Computed values

Calculations on La₂GeAs in Cmcm with r2SCAN+rVV10 yield a D(EF) of 0.41 per eV per atom.

With HSE06 hybrid DFT, we obtain for LiLuMnO3 in Cmcm a maximum absolute local magnetic moment on Mn (atomic-sphere integration) of 3.76 μ_B.

Calculations on MgIn₂Te₂Se₂ in C2 with HSE06 with spin–orbit coupling yield a thermopower S (undoped, T = 900 K) of -490 μV/K.

With r2SCAN meta-GGA, we obtain for a neutral vacant tungsten site (Vac(W)) in mercuric tungstate in C2/c (at the W-rich extreme) an E_form of 12.35 eV.